Computed values

formula & space group & system & theory & cubic forces at classical thermal displacements percent of harmonic & four phonon percent of heat carrying phonons scattering & tunnelling percent of conductivity \\
\hline
Ba$_2$AuP & Fm-3m & calculated at 300 K & r2SCAN+rVV10 & 23 & 15 & 8 \\
CaMnTeO$_6$ & P312 & calculated at 600 K & r2SCAN+U & 19 & 7 & 5 \\